r2SCAN+rVV10 predicts that Ba3LaAcSb2Se3 [R3m] has a cell volume V (hexagonal axes, Z = 3) of 1097 Å³.